Calculations on Ba2La2ZnW2O12 (space group R-3) with r²SCAN with spin–orbit coupling yield a spin-splitting energy ΔE (VB) of 0.00 meV, a spin-splitting parameter α of the valence band of 0.00 eV Å, a magnitude of the conduction-band spin splitting of 0.00 meV and a conduction-band spin-splitting coefficient α of 0.00 eV Å.

Calculations on tetragonal Fr-Ga compound Fr₂Ga₃ (space group I4/mmm) with r²SCAN with spin–orbit coupling yield a spin-splitting energy ΔE (VB) of 0.00 meV, a spin-splitting parameter α of the valence band of 0.00 eV Å, a magnitude of the conduction-band spin splitting of 0.00 meV and a conduction-band spin-splitting coefficient α of 0.00 eV Å.